| crystal | symmetry | method | remark | result |
|---|---|---|---|---|
| manganese chromium boride (MnCr2B4) | #71 | r2SCAN | - | unit cell volume (14 atoms) 112.5 Å³ |
| Ca11Bi2O11 | I4/mmm | rev-vdW-DF2 | - | unit cell volume (Z = 2) 736.3 Å³ |
| Zr5Cu2Ga intermetallic | #139 | PET-MAD-S 1.6 (machine-learned potential) | doubtful: it relaxed to a cell whose proportions differ from the given one's by over 8% | unit cell volume (16 atoms) 299.9 Å³ |
| BeP4Si2Zn | #82 | PBEsol | - | unit cell volume (16 atoms) 281.1 Å³ |
| TaAgCo2 intermetallic | #123 | PBEsol | - | unit cell volume (4 atoms) 52.38 Å³; volume per atom 13.10 Å³ |
| Mg6S2Se3Te | #6 | PBEsol | - | unit cell volume (12 atoms) 311.1 Å³; volume per atom 25.93 Å³ |
| ClPRb4 | #31 | PET-OMat-S (machine-learned potential) | - | unit cell volume 515.0 Å³; number of formula units Z 2 |
| yttrium cobalt germanide (YCo2Ge2) | #139 | MACE-MPA-0 (machine-learned potential) | - | unit cell volume 159.7 Å³; number of atoms in the cell 10; volume per atom 15.97 Å³ |
| Ta6AgAu | Pm-3 | PBEsol | - | unit cell volume 138.9 Å³; number of formula units Z 1 |
| GeMgO3 | #11 | r2SCAN | - | unit cell volume 240.0 Å³; number of formula units Z 4 |
| Ca2Ge2P2PdRh3 | #5 | PET-OMat-S (machine-learned potential) | - | unit cell volume 346.1 Å³; number of atoms in the cell 20; volume per atom 17.31 Å³ |
| CH5B9Br5Cs | #129 | r2SCAN+rVV10 | - | unit cell volume 729.1 Å³; number of atoms in the cell 42 |
| potassium niobium phosphide (K6NbP4) | #186 | r2SCAN+rVV10 | - | unit cell volume (Z = 2) 705.5 Å³ |
| L21 Au2InTb | - | MACE-MPA-0 (machine-learned potential) | - | unit cell volume 345.9 Å³; number of atoms in the cell 16 |
| Ag3Al5 intermetallic | #187 | rSCAN | - | unit cell volume (Z = 1) 131.2 Å³ |
| Mg2O6SiTi | #146 | RPBE | - | unit cell volume (hexagonal axes, Z = 3) 301.5 Å³ |
| MnNi2Al5 intermetallic | #139 | SCAN | - | unit cell volume (16 atoms) 208.1 Å³ |
| NiAs-type MnSe | - | r2SCAN | - | unit cell volume (Z = 2) 78.96 Å³; volume per atom 19.74 Å³ |
| In3AlP3Sb | Aem2 | PET-MAD-S 1.6 (machine-learned potential) | - | unit cell volume 841.6 Å³; number of atoms in the cell 32 |
| GaAlO3 | Cm | MACE-MPA-0+D3(BJ) (machine-learned potential) | - | unit cell volume 201.9 Å³; number of atoms in the cell 20 |
| magnesium zinc telluride (Mg2ZnTe3) | #9 | r2SCAN+rVV10 | - | unit cell volume 757.9 Å³; number of formula units Z 4 |
| iron vanadium oxide (FeVO3) | #194 | r2SCAN+rVV10 | - | unit cell volume (Z = 2) 103.4 Å³ |
| indium gallium selenide (InGa3Se4) | #156 | PET-MAD-S 1.6+D3(BJ) (machine-learned potential) | - | unit cell volume 203.9 Å³; number of formula units Z 1 |
| magnesium nitride (MgN2) | #139 | PET-MAD-S 1.6 (machine-learned potential) | - | unit cell volume (Z = 2) 59.18 Å³ |
| lanthanum aluminum bismuth oxide (LaAl2BiO6) | #155 | PET-OMat-S (machine-learned potential) | - | unit cell volume (hexagonal axes, Z = 3) 332.7 Å³ |
| B2InN2P | #119 | LDA | - | unit cell volume (12 atoms) 124.6 Å³; volume per atom 10.38 Å³ |
| gallium arsenide (Ga5As4) | #119 | r2SCAN+rVV10 | - | unit cell volume (36 atoms) 817.2 Å³ |
| HfAl8 | I4/mmm | PBEsol | - | unit cell volume 301.1 Å³; number of formula units Z 2 |
| wurtzite InN | P63mc | PBEsol | - | unit cell volume 61.99 Å³; number of atoms in the cell 4 |
| HgF2 | Fm-3m | PBE | - | unit cell volume (12 atoms) 178.9 Å³ |
| cobalt palladium nitride (Co12Pd4N3) | #139 | r2SCAN | - | unit cell volume 421.4 Å³; number of atoms in the cell 38 |
| tantalum copper aluminum carbide (Ta3CuAl2C) | #227 | r2SCAN | - | unit cell volume (Z = 16) 1581 Å³; volume per atom 14.12 Å³ |